DFT results

We ran r²SCAN on B2 ZrRu (space group Pm-3m) and found that its volume of the unit cell (2 atoms) is 34.63 Å³.

When MgScCuSn (space group F-43m) is calculated with r2SCAN+rVV10, the unit cell volume (Z = 4) is 304.1 Å³.

We ran r2SCAN+D3(BJ)-ATM on AlB2-type ScB2 and found that its unit-cell volume is 29.89 Å³ and its number of formula units Z is 1.

When scheelite-type CaMoO4 (space group I41/a) is calculated with GGA-PBEsol, the volume of the unit cell is 306.3 Å³ and the number of atoms in the cell is 24.

We ran r²SCAN on Al5B2P7 (space group R3m) and found that its cell volume (hexagonal axes, 42 atoms) is 756.7 Å³.

When orthorhombic Ru3Pt (space group Pmm2, #25) is calculated with GGA-PBE, the unit cell volume is 56.81 Å³, the number of formula units Z is 1 and the volume per atom is 14.20 Å³.

We ran GGA-PBEsol on WAu (space group Cmme) and found that its unit cell volume (8 atoms) is 130.5 Å³.

When triclinic C28H46Ni (space group P-1, #2) is calculated with r2SCAN+rVV10, the cell volume (Z = 1) is 591.0 Å³.